Computed values

## Mn8Ga (I4/mmm, #139)
DFT-r2SCAN results
remark: doubtful: a missing or small moment may come from starting with too little spin, or none
volume of the conventional unit cell: 195.5 Å³
number of atoms in the cell: 18